DFT results

Within r²SCAN, a (021) slab of BGa7N8 (Cm) (Ga3BN4-terminated, with Ga4N3 beneath, from the bulk band edges) is found to have a surface electron affinity of 3.6 eV.
A (001) slab of barium diphosphate (Pnma) (Ba-terminated, with 2 O beneath, from the bulk band edges) was studied in r²SCAN, where its surface electron affinity equals -0.2 eV.